DFT results

With hybrid DFT (HSE06), we obtain for Sc4PtNi2Al [R-3m] (-0.5% biaxial strain in the (0001) plane) a N(E) within ~0.2 eV of EF of 0.499 states/eV per atom, an energy difference ΔE with respect to the unstrained lattice of 0.545 meV per atom and an avg. in-plane stress (+ = tension) of -0.984 GPa.